Within r²SCAN, Sc3GeTe2 (space group C2/c) is found to have a V_zz at the Ge nucleus of -1.87 ×10²¹ V/m², an EFG asymmetry (Ge) of 0.07, a size of the Ge NMR quadrupolar coupling C_Q of 8.85 MHz and a highest ν_NQR(Ge) of 1.47 MHz. Within r²SCAN, ScCu₉Ga₂ (space group R3̄m, #166) is found to have a V_zz at the Sc nucleus of 3.00 ×10²¹ V/m², an EFG asymmetry (Sc) of 0.00, a size of the Sc NMR quadrupolar coupling C_Q of 15.9 MHz, a highest ν_NQR(Sc) of 3.42 MHz, a V_zz at the Ga nucleus of -1.08 ×10²¹ V/m² and an EFG asymmetry (Ga) of 0.00. Within r²SCAN, Ti₃O (space group P3̄1c, #163) is found to have a V_zz at the Ti nucleus of 1.62 ×10²¹ V/m², an EFG asymmetry (Ti) of 0.77, a size of the Ti NMR quadrupolar coupling C_Q of 9.70 MHz and a highest ν_NQR(Ti) of 1.95 MHz. Within r²SCAN, CrAu₅ (space group Amm2, #38) is found to have a V_zz at the Cr nucleus of -1.32 ×10²¹ V/m², an EFG asymmetry (Cr) of 0.91, a size of the Cr NMR quadrupolar coupling C_Q of 4.77 MHz and a highest ν_NQR(Cr) of 2.70 MHz. Within r2SCAN+rVV10, BaNiBiAs (space group P4/nmm) is found to have a V_zz at the As nucleus of 0.48 ×10²¹ V/m², an EFG asymmetry (As) of 0.00, a size of the As NMR quadrupolar coupling C_Q of 3.61 MHz and a highest ν_NQR(As) of 1.81 MHz. Within r2SCAN+rVV10, SnGe₂Te₃ (space group Immm, #71) is found to have a V_zz at the Sn nucleus of -3.08 ×10²¹ V/m² and an EFG asymmetry (Ge) of 0.00. ZrRhPdAu (space group Pmmm, #47) was studied in r²SCAN, where its V_zz at the Zr nucleus equals -0.61 ×10²¹ V/m², its size of the Zr NMR quadrupolar coupling C_Q equals 2.61 MHz, its highest ν_NQR(Zr) equals 0.782 MHz, its V_zz at the Rh nucleus equals -8.98 ×10²¹ V/m² and its EFG asymmetry (Rh) equals 0.02. Zr₅Al₂Te₂ (space group Cmce, #64) was studied in r²SCAN, where its V_zz at the Al nucleus equals 0.60 ×10²¹ V/m², its EFG asymmetry (Al) equals 0.43, its size of the Al NMR quadrupolar coupling C_Q equals 2.13 MHz, its highest ν_NQR(Al) equals 0.617 MHz, its V_zz at the Te nucleus equals -1.88 ×10²¹ V/m² and its EFG asymmetry (Te) equals 0.04. MgCo2NiC (space group P4/mmm) was studied in r²SCAN, where its V_zz at the C nucleus equals 0.05 ×10²¹ V/m² and its EFG asymmetry (C) equals 0.00. CaAgZnCl₅ (space group C2/c, #15) was studied in r2SCAN+rVV10, where its V_zz at the Zn nucleus equals 1.60 ×10²¹ V/m², its EFG asymmetry (Zn) equals 0.10, its size of the Zn NMR quadrupolar coupling C_Q equals 4.73 MHz and its highest ν_NQR(Zn) equals 1.42 MHz. C₁₂H₁₂N₁₀NiO₄S₂ (space group P1̄, #2) was studied in r2SCAN+rVV10, where its V_zz at the Ni nucleus equals -2.82 ×10²¹ V/m², its EFG asymmetry (Ni) equals 0.67, its size of the Ni NMR quadrupolar coupling C_Q equals 11.1 MHz, its highest ν_NQR(Ni) equals 5.93 MHz, its V_zz at the S nucleus equals 21.4 ×10²¹ V/m² and its EFG asymmetry (S) equals 0.05. V₃MoSe₈ (space group Pm, #6) was studied in r2SCAN+rVV10, where its V_zz at the Mo nucleus equals -8.88 ×10²¹ V/m², its EFG asymmetry (Mo) equals 0.55, its size of the Mo NMR quadrupolar coupling C_Q equals 4.72 MHz and its highest ν_NQR(Mo) equals 1.35 MHz. SrIrTeO₆ (space group P3̄1c, #163) was studied in r²SCAN, where its V_zz at the O nucleus equals -11.8 ×10²¹ V/m², its EFG asymmetry (O) equals 0.76, its size of the O NMR quadrupolar coupling C_Q equals 7.30 MHz and its highest ν_NQR(O) equals 2.01 MHz. Within r²SCAN, Zr2PdPtCu2Al2 (space group P-4m2) is found to have a V_zz at the Zr nucleus of -1.56 ×10²¹ V/m², an EFG asymmetry (Zr) of 0.95, a size of the Zr NMR quadrupolar coupling C_Q of 6.64 MHz, a highest ν_NQR(Zr) of 1.77 MHz, a V_zz at the Pd nucleus of 0.00 ×10²¹ V/m² and a V_zz at the Al nucleus of -0.11 ×10²¹ V/m². Cs₂KAmCl₆ (space group Fm3̄m, #225) was studied in r2SCAN+rVV10, where its V_zz at the Cs nucleus equals -0.33 ×10²¹ V/m², its EFG asymmetry (Cs) equals 0.00, its size of the Cs NMR quadrupolar coupling C_Q equals 0.027 MHz, its highest ν_NQR(Cs) equals 0.006 MHz, its V_zz at the K nucleus equals 0.13 ×10²¹ V/m² and its EFG asymmetry (K) equals 0.00. Within r2SCAN+U, Li5Ni3Co2O10 (space group P-1) is found to have a V_zz at the Co nucleus of -16.2 ×10²¹ V/m², an EFG asymmetry (Co) of 0.19, a size of the Co NMR quadrupolar coupling C_Q of 165 MHz and a highest ν_NQR(Co) of 35.1 MHz.